Simulation summary

Mo4IrPt3 (Amm2) by HSE => E_f -0.38 eV/atom
Y2AgAl3 (Fmmm) by r²SCAN => plasma frequency 3.70 eV, r.m.s. Fermi speed 4.40 ×10⁵ m/s, electrical resistivity times electron MFP 17.3 ×10⁻¹⁶ Ω m², minimum plasma frequency 3.48 eV, plasma frequency along the direction where it is highest 4.08 eV, ρλ product along the best axis 15.3 ×10⁻¹⁶ Ω m²